Simulation summary

[AFQMC on cohesion (against r²SCAN)] ilmenite-type MgSnO3 in R-3: AFQMC correction to the cohesive energy = 0.00 eV per atom